{"formula": "K4Cu2AsSb", "sg": "#38", "case": "-1% uniaxial strain along [100]", "xc": "HSE06", "longest Sb bond length in the first coordination shell [Å]": 2.529}
{"formula": "Ga2Al2As3Sb", "sg": "#35", "case": "+2% uniaxial strain along [010]", "xc": "HSE06", "longest Sb bond length in the first coordination shell [Å]": 2.620, "avg. transverse strain ε_T [%]": -0.468}